Formula, Space group, Theory, Remark, E_f [eV/atom], experiment
MgAg2Zn2Ga2, C2/m, DFT-r2SCAN, -, 0.0, -
NbCoIrSi2, I-4m2, r2SCAN+rVV10, doubtful: it includes the strain energy of another functional's geometry, -0.6, -
In2Sn2S5, Cmc21, r2SCAN+rVV10, -, -0.6, -
NbPdGa, P63/mmc, DFT-r2SCAN, -, -0.5, -
Ba3Sc4O9, R-3c, DFT-r2SCAN, -, -3.5, -
PdIn2, Fm-3m, DFT-HSE06, doubtful: it includes the strain energy of another functional's geometry, -0.5, -
RbBO2, R-3c, vdW-DF-cx, -, -2.3, formation enthalpy -974.9 kJ/mol (298 K)
SrCaAg2As2, P-3m1, DFT-HSE06, -, -0.9, -